Simulation summary

We ran r²SCAN, from the optical spectrum on CaCu2P2 (I4/mmm, #139) and found that its plasma energy of the free electrons is 2.92 eV.
We ran PET-OMat-S (machine-learned potential) on Zr3Te2S (R32, #155) and found that its lowest optical phonon at the zone centre (negative if imaginary) is 108.5 cm⁻¹.
We ran r²SCAN+rVV10 with independent particles and HSE06's gap, at long wavelengths on Y6PdBr10 (P-1, #2) and found that its long-wave birefringence by independent particles is 0.216 and its long-wave refractive index by independent particles is 2.79.
When cubic perovskite RbHgF3 (Pm-3m, #221) is calculated with r2SCAN, the density is 6.09 g/cm³ and the cohesive energy is 2.93 eV/atom.
When AgCO3 (Pmn21) is calculated with rev-vdW-DF2, the density is 3.84 g/cm³, the energy above competing phases is 66 meV/atom and the states at Fermi level is 0.42 per eV per atom.
When Al2InN3 (P-3m1, #164) is calculated with PBE, the mean electronic relative permittivity is 6.565, the long-wavelength refractive index (mean over directions) is 2.562 and the birefringence (extraordinary less ordinary index) is 0.099.
We ran r2SCAN on Na2Si2S5 (Cmcm, #63) (gap: HSE06, wavelength: 589, thickness: 500) and found that its computed Kane energy of the transition across the least direct gap is 0.29 eV.
We ran r2SCAN on UNi2Si2 (I4/mmm, #139) and found that its density is 9.15 g/cm³, its energy above competing phases is -94 meV/atom, its cohesive energy is 5.52 eV/atom and its states at Fermi level is 0.56 per eV per atom.